DFT results

Na4CuAuSb2 (C2/m) / r2SCAN+rVV10 / total spin moment 0.00 μB/formula unit
BaRb2GeTe4 (P212121) / r2SCAN+rVV10 / total spin moment 0.00 μB/formula unit
WTa2B4 (Immm) / PBE / total spin moment 0.00 μB/formula unit
AlB2-type uranium diboride / revPBE / total spin moment 0.00 μB/formula unit